- Cs4ZrTe3Se in Pnma: DFT (r2SCAN) conventional cell volume 1794 Å³, number of atoms in the cell 36
- γ-indium monoselenide: optB86b-vdW volume of the conventional unit cell (hexagonal axes) 356.3 Å³, number of formula units Z 6
- YNi2Zn4 in P42/mnm, No. 136: DFT-PBEsol volume of the unit cell 204.8 Å³, number of atoms in the cell 14
- lithium perchlorate (LiClO4) in Pnma, No. 62: DFT (r2SCAN) volume of the conventional unit cell (24 atoms) 283.7 Å³
- cubic calcium hexafluorozirconate in Fm-3m, No. 225: PET-OMAD-S+D3(BJ) (machine-learned potential) unit cell volume (32 atoms) 607.8 Å³
- Mg5Al2 in Ibam, No. 72: DFT (r2SCAN) cell volume V 593.6 Å³, number of formula units Z 4
- TiMo2In in P4/nmm: DFT (r2SCAN) unit cell volume (80 atoms) 1462 Å³
- HfNbSe2Te2 in P3m1, No. 156: rev-vdW-DF2 cell volume V 159.3 Å³, number of formula units Z 1
- Ni2SnO5 in C2/c, No. 15: r2SCAN+U+rVV10 unit cell volume (Z = 4) 322.6 Å³, volume per atom 10.08 Å³
- arsenic monosulfide (AsS) in P63mc, No. 186: rev-vdW-DF2 unit-cell volume 97.49 Å³, number of atoms in the cell 4
- Lu2Ir in Pnma: r2SCAN+rVV10 volume of the conventional unit cell 266.4 Å³, number of formula units Z 4
- Sr2ZrTiO6 in Amm2: DFT-PBEsol unit cell volume 263.5 Å³, number of formula units Z 2